Task: estimate the DFT-PBE result for TaAlO4 (space group Cmc21, no. 36).
Answer: unit-cell volume (24 atoms) 294.1 Å³